First-principles data

Crystal, Symmetry, System, Functional, Remark, Result
HfFe4Al, "F-43m, No. 216", "W(Hf), sublattice concentration 1/4", r²SCAN+rVV10, -, mean density of states in a window of roughly ±0.4 eV centred on EF 0.620 states/eV per atom; spin polarisation near the Fermi level -0.41 %; net spin magnetic moment per cell 29.7 Bohr magnetons; largest local magnetic moment (spin contribution) 2.240 Bohr magnetons
Hf3Ti2C2N3, "Imm2, No. 44", "neutral V(Hf) (site 3 of 3), periodic cell with 50 atoms", HSE06, -, mean density of states in a window of roughly ±0.4 eV centred on EF 0.181 states/eV per atom
Pd4CuNiIn6, "I4/mmm, No. 139", -, r2SCAN, -, mean density of states in a window of roughly ±0.4 eV centred on EF 0.283 states/eV per atom; alloy formation enthalpy from the P4/mmm parent compounds Pd2CuIn3 and Pd2NiIn3 -1.347 meV/atom
Ba3NiRu2Ir3As6, "F222, No. 22", -1.2% (100) biaxial strain, PBEsol, -, mean density of states in a window of roughly ±0.4 eV centred on EF 0.569 states/eV per atom; E_strain 3.231 meV/atom; average in-plane stress (σxx + σyy)/2 (tensile > 0) -2.168 GPa
Pt3B, P2221, -, HISS, -, mean density of states in a window of roughly ±0.4 eV centred on EF 0.327 states/eV per atom
LaPd8Cu4, "C2/m, No. 12", -, r2SCAN, -, mean density of states in a window of roughly ±0.4 eV centred on EF 0.670 states/eV per atom
C20H12N4NiS8, "P-1, No. 2", -, MS-PBEl, -, mean density of states in a window of roughly ±0.4 eV centred on EF 0.091 states/eV per atom; spin polarisation near the Fermi level -20.53 %; largest local magnetic moment (spin contribution) 0.315 Bohr magnetons
gamma-MoC, P-6m2, "Pt substituting for Mo, 1 in 18", r²SCAN+rVV10, -, mean density of states in a window of roughly ±0.4 eV centred on EF 0.253 states/eV per atom
Pt2CuAl, "P4/mmm, No. 123", "Li(Pt), sublattice concentration 1/16", r²SCAN+SOC, -, mean density of states in a window of roughly ±0.4 eV centred on EF 0.214 states/eV per atom
Ag2SnSb, "P21/m, No. 11", -, HSE06, -, mean density of states in a window of roughly ±0.4 eV centred on EF 0.310 states/eV per atom
BaSrHgSn, "P4/mmm, No. 123", 2/2 superlattice, r2SCAN, -, mean density of states in a window of roughly ±0.4 eV centred on EF 0.466 states/eV per atom
SrCu2SnSb2, "P-3m1, No. 164", "neutral Sn(Sr), periodic cell with 24 atoms", PBEsol, doubtful, mean density of states in a window of roughly ±0.4 eV centred on EF 0.255 states/eV per atom